Formula	Symmetry	Case	Method	Result
chalcopyrite GaCuS<sub>2</sub>	-	(102) face, terminated by GaCuS2 over GaCuS2	DFT (r2SCAN)	outer atoms move out from slab middle (Cu) -0.46 Å
Ba2FeNi2N2	Cmce	(010) surface, ending in Ba over NiN	DFT (r2SCAN)	outer atoms move out from slab middle (Ba) -0.22 Å
AlGaMn	P4<sub>2</sub>/mmc	(100) face, terminated by a half-occupied layer of GaAl over Mn<sub>2</sub>GaAl	DFT (r2SCAN)	outer atoms move out from slab middle (Ga) 0.00 Å; outer atoms move out from slab middle (Al) 0.01 Å
Au<sub>2</sub>Y	I4/mmm	(110) face, terminated by Au2Y over Au2Y	DFT (r2SCAN)	outer atoms move out from slab middle (Y) 0.04 Å; outer atoms move out from slab middle (Au) -0.06 Å
BaAl2Sb2O7	R32	(0001) surface, ending in half a plane of Ba over 3 O	DFT (r2SCAN)	outer atoms move out from slab middle (Ba) -0.70 Å
PdO<sub>2</sub>	P4<sub>2</sub>/mnm	(001) face, terminated by PdO<sub>2</sub> over PdO<sub>2</sub>	DFT (r2SCAN)	outer atoms move out from slab middle (Pd) -0.07 Å; outer atoms move out from slab middle (O) 0.04 Å
triclinic Mo<sub>2</sub>GdKO<sub>8</sub>	-	(01-1) face, terminated by O over 2 O	DFT (r2SCAN)	outer atoms move out from slab middle (O) 0.05 Å
InAu<sub>3</sub>Sr<sub>2</sub>Ge<sub>4</sub>	P-4m2	(001) face, terminated by a half-occupied layer of AuIn over Ge	DFT (r2SCAN)	outer atoms move out from slab middle (Au) -0.76 Å; outer atoms move out from slab middle (In) -0.46 Å